r2SCAN gives orthorhombic Al1 La1 Sr1 (space group Cmcm, #63) a compression modulus of 23 GPa.
r2SCAN gives tetragonal Bi1 Mn1 Pd6 (space group P4/mmm, #123) a compression modulus of 152 GPa.
SevenNet-0 (machine-learned potential) predicts that tetragonal Gd1 H1 O1 (space group P4/nmm, #129) has a compression modulus of 135 GPa.
r2SCAN+rVV10 gives tetragonal Pb1 Se2 Sr1 (space group P4/mmm, #123) a compression modulus of 50 GPa.
r2SCAN gives orthorhombic Mg2 O3 Sr1 (space group Immm, #71) a compression modulus of 123 GPa.
RPBE gives half-Heusler ZrNiSn (space group F-43m, #216) a compression modulus of 114 GPa.
PBEsol predicts that tetragonal Ag1 Mg2 Sc1 (space group P4mm, #99) has a compression modulus of 56 GPa.
PET-OMat-S (machine-learned potential) gives Ta5Mo2 (space group C2/m) a compression modulus of 204 GPa.
r2SCAN gives orthorhombic MnAl6 a compression modulus of 91 GPa.
r2SCAN predicts that hexagonal Fe1 La3 Mn1 S7 (space group P63, #173) has a compression modulus of 60 GPa.
r2SCAN predicts that rhombohedral Ce1 Hf3 N4 (space group R-3m, #166) has a compression modulus of 237 GPa.
r2SCAN predicts that tetragonal Co8 Cu1 Ga2 Ge7 Ta9 (space group I-4m2, #119) has a compression modulus of 198 GPa.